First-principles data

formula	space group	case	theory	remark	result
ordered Mg₀.₂₅Cd₀.₂₅Zn₀.₅Se	I4̄2m	In-on-Cd substitution	r²SCAN+rVV10 with HSE06 band edges	further charges may be stable	unpaired electrons (charge +1) 0.00; unpaired electrons (charge 0) 1
SnO	Pmn2₁	O monovacancy	r²SCAN+rVV10 with HSE06 band edges	further charges may be stable	unpaired electrons (charge +2) 0.00; unpaired electrons (charge +1) 1; unpaired electrons (charge 0) 0.00
ordered Sn₀.₇₅Ge₀.₂₅O₂	Immm	Ge monovacancy	r²SCAN with HSE06 band edges	further charges may be stable	unpaired electrons (charge +1) 1; unpaired electrons (charge 0) 0.00; unpaired electrons (charge -2) 2; unpaired electrons (charge -3) 1; unpaired electrons (charge -4) 0.00
K₂AgAs₃Se₆	P2₁/c	Ba-on-K substitution, Wyck. 4e, frac. coords [0.28, 0.63, 0.61]	r²SCAN+rVV10 with HSE06 band edges	further charges may be stable	unpaired electrons (charge +1) 0.00; unpaired electrons (charge 0) 1
GaAs	-	Ni-on-Ga substitution	r²SCAN with HSE06 band edges	-	unpaired electrons (charge -1) 2; unpaired electrons (charge -2) 1
chalcopyrite ZnGeP2	I-42d	P vacancy	r²SCAN with HSE06 band edges	further charges may be stable	unpaired electrons (charge 0) 1; unpaired electrons (charge -1) 0.00
zinc-blende InP	F-43m	interstitial Ti	r²SCAN+rVV10 with HSE06 band edges	further charges may be stable	unpaired electrons (charge +3) 1; unpaired electrons (charge +2) 2; unpaired electrons (charge +1) 3
β-Li3TaO4	C2/c	Cl on O's site, site 8f at 0.06 0.14 0.62	r²SCAN with HSE06 band edges	further charges may be stable	unpaired electrons (charge +1) 0.00; unpaired electrons (charge 0) 1; unpaired electrons (charge -1) 0.00
wurtzite AlN	P63mc	Na on Al's site	r²SCAN with HSE06 band edges	further charges may be stable	unpaired electrons (charge -1) 1; unpaired electrons (charge -2) 0.00
HgCdS2	Pna21	Co on Cd's site	r²SCAN+rVV10 with HSE06 band edges	-	unpaired electrons (charge +1) 4; unpaired electrons (charge 0) 3